Calculations on K3Au3Sb2 [R-3m] with r²SCAN yield a calculated density of 6.46 g cm⁻³, a signed distance to the hull of all other phases (positive above) of -29 meV per atom and a cohesive energy of 2.79 eV per atom. Calculations on NaYO<sub>2</sub> [C2/m] with r²SCAN yield a calculated density of 4.40 g cm⁻³, a signed distance to the hull of all other phases (positive above) of -123 meV per atom and a cohesive energy of 5.77 eV per atom. With GGA-PBE, we obtain for MgMnGe [P4/nmm] a calculated density of 5.15 g cm⁻³, a signed distance to the hull of all other phases (positive above) of -1 meV per atom, a cohesive energy of 3.23 eV per atom and a Fermi-level density of states of 0.37 per eV per atom. With r²SCAN, we obtain for NbBeGe [P63/mmc] a calculated density of 7.09 g cm⁻³, a cohesive energy of 4.96 eV per atom and a Fermi-level density of states of 0.371 per eV per atom. With r²SCAN, we obtain for TaReSi [P-62m] a calculated density of 14.84 g cm⁻³, a cohesive energy of 7.25 eV per atom and a Fermi-level density of states of 0.734 per eV per atom. With r2SCAN+rVV10, we obtain for Na<sub>2</sub>HgSiTe<sub>4</sub> [I-42m] a calculated density of 5.57 g cm⁻³, a signed distance to the hull of all other phases (positive above) of 26 meV per atom and a cohesive energy of 2.75 eV per atom. With r2SCAN+rVV10, we obtain for SiP<sub>2</sub>O<sub>7</sub> [P6<sub>3</sub>/m] a calculated density of 2.93 g cm⁻³, a signed distance to the hull of all other phases (positive above) of 12 meV per atom and a cohesive energy of 5.73 eV per atom. In the lab, SiP2O7 (AIII, monoclinic, P21/c) shows a density of 3.046 g/cm³ (single crystal, X-ray density, X-ray diffraction). Calculations on Cs<sub>2</sub>LuScO<sub>4</sub> [P-3m1] with r²SCAN yield a calculated density of 6.73 g cm⁻³, a signed distance to the hull of all other phases (positive above) of 74 meV per atom and a cohesive energy of 5.43 eV per atom. Calculations on SrPd<sub>3</sub>B [Pm-3m] with GGA-PBE yield a calculated density of 8.21 g cm⁻³, a signed distance to the hull of all other phases (positive above) of 94 meV per atom, a cohesive energy of 4.25 eV per atom and a Fermi-level density of states of 0.85 per eV per atom. With r2SCAN+rVV10, we obtain for Y2Mg2S5 [Cmcm] a calculated density of 3.43 g cm⁻³, a signed distance to the hull of all other phases (positive above) of 36 meV per atom and a cohesive energy of 5.15 eV per atom. Calculations on YB<sub>4</sub> [P4/mbm] (spin-restricted) with r²SCAN yield a calculated density of 4.33 g cm⁻³, a cohesive energy of 6.44 eV per atom and a Fermi-level density of states of 0.10 per eV per atom. When YB4 (tetragonal, P4/mbm) is measured, the density is 4.36 g/cm³ (theoretical (X-ray) density). With GGA-PBE, we obtain for BeNiAlN<sub>2</sub> [R3m] a calculated density of 4.11 g cm⁻³, a signed distance to the hull of all other phases (positive above) of 244 meV per atom, a cohesive energy of 5.15 eV per atom and a Fermi-level density of states of 0.62 per eV per atom. Calculations on ordered Ba<sub>0.75</sub>Sr<sub>0.25</sub> [Fm-3m] with GGA-PBEsol yield a calculated density of 3.683 g cm⁻³, an average nearest-neighbor distance of 4.182 Å, an a-axis length of 9.659 Å, an average distance between Ba and its 8 nearest neighbours of 4.182 Å and an average distance between Sr and its 8 nearest neighbours of 4.182 Å. Calculations on YRh4In4 [R-3m] with r²SCAN yield a calculated density of 9.45 g cm⁻³, a signed distance to the hull of all other phases (positive above) of 40 meV per atom, a cohesive energy of 4.54 eV per atom and a Fermi-level density of states of 0.56 per eV per atom. Calculations on KAl<sub>2</sub>Ge<sub>2</sub> [I4/mmm] with r²SCAN yield a calculated density of 3.22 g cm⁻³, a cohesive energy of 3.33 eV per atom and a Fermi-level density of states of 0.30 per eV per atom. With r²SCAN, we obtain for SrAc<sub>2</sub>O<sub>4</sub> [I-42d] a calculated density of 8.61 g cm⁻³, a signed distance to the hull of all other phases (positive above) of 75 meV per atom and a cohesive energy of 6.23 eV per atom. Calculations on Ba<sub>2</sub>PdBiS [P6<sub>3</sub>/mmc] with r²SCAN yield a calculated density of 6.34 g cm⁻³, a signed distance to the hull of all other phases (positive above) of 24 meV per atom, a cohesive energy of 4.14 eV per atom and a Fermi-level density of states of 0.42 per eV per atom. With r²SCAN, we obtain for Ti<sub>6</sub>ZnGe [P-6m2] a calculated density of 5.53 g cm⁻³, a signed distance to the hull of all other phases (positive above) of 30 meV per atom, a cohesive energy of 4.47 eV per atom and a Fermi-level density of states of 0.45 per eV per atom. With r²SCAN, we obtain for KPtTaTe<sub>3</sub> [Cmcm] a calculated density of 7.90 g cm⁻³, a cohesive energy of 4.08 eV per atom and a Fermi-level density of states of 0.20 per eV per atom. With r2SCAN+rVV10, we obtain for Na<sub>2</sub>CuAs [Cmcm] a calculated density of 3.76 g cm⁻³ and a cohesive energy of 2.81 eV per atom. Calculations on Ba<sub>3</sub>GeO<sub>5</sub> [P4/ncc] with r²SCAN yield a calculated density of 5.96 g cm⁻³, a signed distance to the hull of all other phases (positive above) of -12 meV per atom and a cohesive energy of 5.43 eV per atom. In the lab, Ba3GeO5 (tetragonal) shows a density of 5.79 g/cm³. With r²SCAN, we obtain for NaSrLaF<sub>6</sub> [P3] a calculated density of 4.75 g cm⁻³, a signed distance to the hull of all other phases (positive above) of -14 meV per atom and a cohesive energy of 5.43 eV per atom. Calculations on Li<sub>4</sub>CrV<sub>3</sub>O<sub>8</sub> [C2/m] with r2SCAN+U yield a calculated density of 4.20 g cm⁻³ and a signed distance to the hull of all other phases (positive above) of 4 meV per atom. Calculations on CeReFeB<sub>6</sub> [Pmmm] with r²SCAN yield a calculated density of 8.66 g cm⁻³, a signed distance to the hull of all other phases (positive above) of 53 meV per atom, a cohesive energy of 6.41 eV per atom and a Fermi-level density of states of 0.31 per eV per atom. Calculations on Ti2Ni3Sn2 [P-4m2] with GGA-PBE yield a calculated density of 7.65 g cm⁻³, a signed distance to the hull of all other phases (positive above) of 59 meV per atom, a cohesive energy of 4.89 eV per atom and a Fermi-level density of states of 0.62 per eV per atom. With r2SCAN+rVV10, we obtain for LiNiF3 [P1] a calculated density of 4.11 g cm⁻³ and a signed distance to the hull of all other phases (positive above) of 19 meV per atom. With r2SCAN+rVV10, we obtain for CsBeVO<sub>4</sub> [F-43m] a calculated density of 3.74 g cm⁻³, a signed distance to the hull of all other phases (positive above) of 8 meV per atom and a cohesive energy of 5.72 eV per atom. With r2SCAN+rVV10, we obtain for K<sub>2</sub>BeSi<sub>5</sub>S<sub>12</sub> [P1] a calculated density of 2.35 g cm⁻³, a signed distance to the hull of all other phases (positive above) of 0 meV per atom and a cohesive energy of 4.32 eV per atom. Calculations on Ti2ReTc [Fm-3m] with r²SCAN yield a calculated density of 10.61 g cm⁻³, a cohesive energy of 6.27 eV per atom and a Fermi-level density of states of 0.71 per eV per atom. Calculations on GdCoGa<sub>2</sub> [Cmmm] with r²SCAN yield a calculated density of 8.14 g cm⁻³, a signed distance to the hull of all other phases (positive above) of 60 meV per atom and a cohesive energy of 4.10 eV per atom. Calculations on MgS<sub>2</sub> [Pa-3] with r2SCAN+rVV10 yield a calculated density of 2.61 g cm⁻³, a signed distance to the hull of all other phases (positive above) of -5 meV per atom and a cohesive energy of 3.79 eV per atom. Calculations on Ti<sub>2</sub>NH [R-3m] with r²SCAN yield a calculated density of 4.88 g cm⁻³, a signed distance to the hull of all other phases (positive above) of 65 meV per atom and a Fermi-level density of states of 0.36 per eV per atom.